Simulation summary

1. Ba6AsP2 in C2/m: r²SCAN+rVV10 elastic stiffness constant C11 17.7 GPa, elastic stiffness constant C12 8.8 GPa, elastic stiffness constant C13 12.2 GPa, elastic stiffness constant C22 35.7 GPa, elastic stiffness constant C23 7.4 GPa, elastic stiffness constant C33 21.7 GPa
2. C7H11NO4S in P-1: r²SCAN+rVV10 elastic stiffness constant C45 -2.7 GPa, elastic stiffness constant C46 1.8 GPa, elastic stiffness constant C56 -1.3 GPa
3. double perovskite RuTmSr2O6: DFT (r2SCAN) elastic stiffness constant C46 3.3 GPa
4. DyPdSb in P63mc: DFT (r2SCAN) elastic stiffness constant C11 165 GPa, elastic stiffness constant C12 96.2 GPa, elastic stiffness constant C13 53.0 GPa, elastic stiffness constant C33 133 GPa, elastic stiffness constant C44 55.5 GPa
5. ScTaCr4 in F-43m: DFT (r2SCAN) elastic stiffness constant C11 297 GPa, elastic stiffness constant C12 164 GPa, elastic stiffness constant C44 86.6 GPa
6. Rh3RuSc4 in Pmmm, No. 47: DFT (r2SCAN) elastic stiffness constant C44 89.1 GPa, elastic stiffness constant C55 57.9 GPa, elastic stiffness constant C66 58.1 GPa
7. C15H15Cl5Cu5N3S3 in Cm: r²SCAN+rVV10 elastic stiffness constant C11 45.7 GPa, elastic stiffness constant C12 27.4 GPa, elastic stiffness constant C13 21.9 GPa, elastic stiffness constant C22 37.6 GPa, elastic stiffness constant C23 24.6 GPa, elastic stiffness constant C33 28.3 GPa
8. Al4PtPd3 in R3, No. 146: DFT (r2SCAN) elastic stiffness constant C15 1.7 GPa
9. Sr2Pd4Al5 in Pnma: DFT (r2SCAN) elastic stiffness constant C11 140 GPa, elastic stiffness constant C12 57.8 GPa, elastic stiffness constant C13 60.0 GPa, elastic stiffness constant C22 165 GPa, elastic stiffness constant C23 56.1 GPa, elastic stiffness constant C33 122 GPa
10. SmKS2 in R-3m, No. 166: r²SCAN+rVV10 elastic stiffness constant C11 98.9 GPa, elastic stiffness constant C12 26.5 GPa, elastic stiffness constant C13 26.7 GPa, elastic stiffness constant C33 72.6 GPa, elastic stiffness constant C44 30.2 GPa, elastic stiffness constant C14 10.5 GPa
11. InTiZr3 in Cmcm, No. 63: DFT (r2SCAN) elastic stiffness constant C44 35.4 GPa, elastic stiffness constant C55 75.6 GPa, elastic stiffness constant C66 60.9 GPa
12. Al2Rh4MnCr in P4/mmm, No. 123: DFT (r2SCAN) elastic stiffness constant C11 351 GPa, elastic stiffness constant C12 97.2 GPa, elastic stiffness constant C13 157 GPa, elastic stiffness constant C33 297 GPa, elastic stiffness constant C44 127 GPa, elastic stiffness constant C66 75.8 GPa